Computed values

Within r2SCAN with HSE06 band edges, an Ag-site vacancy (V_Ag) in tetragonal GaHg2AgS4 [I-42m] (optimal growth conditions for forming the defect) (remark: further charges may be stable) is found to have an E_f(q = +1, EF = E_VBM) of 0.60 eV and an E_f(q = -1, EF = E_VBM) of 1.07 eV.
Within r2SCAN+rVV10 with HSE06 band edges, Pr on Sn's site in 1T-SnSe2 [P-3m1] (in the growth that favours it most) is found to have a formation energy for EF in the middle of the band gap of 1.93 eV.